trigonal MoTaHfO6 in P-31c (for T = 600 K) was studied in r²SCAN+U, where its phonon frequency below which 50% of the heat is carried for a grain size of 100 nm equals 88 1/cm and its phonon frequency below which 90% of the heat is carried for a grain size of 100 nm equals 267 1/cm.

Within DFT-r2SCAN, tetragonal Cr4AlPdS8 in I-4m2 (for T = 600 K) is found to have a phonon frequency below which 50% of the heat is carried for a grain size of 100 nm of 69 1/cm and a phonon frequency below which 90% of the heat is carried for a grain size of 100 nm of 196 1/cm.

Within r²SCAN+U, triclinic MoCr2SiO6 in P1 (for T = 300 K) is found to have a phonon frequency below which 50% of the heat is carried for a grain size of 100 nm of 113 1/cm and a phonon frequency below which 90% of the heat is carried for a grain size of 100 nm of 236 1/cm.

Within DFT-r2SCAN, rhombohedral Zr3N4 in R-3m (for T = 300 K) is found to have a phonon frequency below which 50% of the heat is carried for a grain size of 100 nm of 125 1/cm and a phonon frequency below which 90% of the heat is carried for a grain size of 100 nm of 410 1/cm.

monoclinic W2AgYO8 in C2/m (for T = 300 K) was studied in DFT-r2SCAN, where its phonon frequency below which 50% of the heat is carried for a grain size of 100 nm equals 80 1/cm and its phonon frequency below which 90% of the heat is carried for a grain size of 100 nm equals 429 1/cm.

orthorhombic CuY2RbS4 in Cmcm (for T = 300 K) was studied in DFT-r2SCAN, where its phonon frequency below which 50% of the heat is carried for a grain size of 100 nm equals 60 1/cm and its phonon frequency below which 90% of the heat is carried for a grain size of 100 nm equals 131 1/cm.

tetragonal NbNdNaKO5 in P4/nmm (for T = 300 K) was studied in DFT-r2SCAN, where its phonon frequency below which 50% of the heat is carried for a grain size of 100 nm equals 60 1/cm and its phonon frequency below which 90% of the heat is carried for a grain size of 100 nm equals 384 1/cm.

monoclinic NiHo2B4O10 in P21/c (for T = 300 K) was studied in r²SCAN+U, where its phonon frequency below which 50% of the heat is carried for a grain size of 100 nm equals 88 1/cm and its phonon frequency below which 90% of the heat is carried for a grain size of 100 nm equals 438 1/cm.

Within DFT-r2SCAN, cubic AlIrFeHf in F-43m (for T = 600 K) is found to have a phonon frequency below which 50% of the heat is carried for a grain size of 100 nm of 92 1/cm and a phonon frequency below which 90% of the heat is carried for a grain size of 100 nm of 171 1/cm.

Within r²SCAN+U, Sr2NiSbO6 in I4/m (at 600 K) is found to have a phonon frequency below which 50% of the heat is carried for a grain size of 100 nm of 85 1/cm and a phonon frequency below which 90% of the heat is carried for a grain size of 100 nm of 332 1/cm.

Within DFT-r2SCAN, beta-OsP4 (for T = 300 K) is found to have a phonon frequency below which 50% of the heat is carried for a grain size of 100 nm of 101 1/cm and a phonon frequency below which 90% of the heat is carried for a grain size of 100 nm of 233 1/cm.

Within DFT-r2SCAN, tetragonal Ti4CaO9 in P4/n (for T = 300 K) is found to have a phonon frequency below which 50% of the heat is carried for a grain size of 100 nm of 92 1/cm and a phonon frequency below which 90% of the heat is carried for a grain size of 100 nm of 408 1/cm.

FeOF in Pnma (at 300 K) was studied in r²SCAN+U, where its phonon frequency below which 50% of the heat is carried for a grain size of 100 nm equals 102 1/cm and its phonon frequency below which 90% of the heat is carried for a grain size of 100 nm equals 315 1/cm.

filled skutterudite Fe4ThP12 (for T = 300 K) was studied in DFT-r2SCAN, where its phonon frequency below which 50% of the heat is carried for a grain size of 100 nm equals 192 1/cm and its phonon frequency below which 90% of the heat is carried for a grain size of 100 nm equals 285 1/cm.

orthorhombic AgRb2Sb in Cmcm (for T = 300 K) was studied in r²SCAN+rVV10, where its phonon frequency below which 50% of the heat is carried for a grain size of 100 nm equals 28 1/cm and its phonon frequency below which 90% of the heat is carried for a grain size of 100 nm equals 82 1/cm.

Within r²SCAN+rVV10, ZnMnAl4Se8 in P-4 (at 300 K) is found to have a phonon frequency below which 50% of the heat is carried for a grain size of 100 nm of 51 1/cm and a phonon frequency below which 90% of the heat is carried for a grain size of 100 nm of 110 1/cm.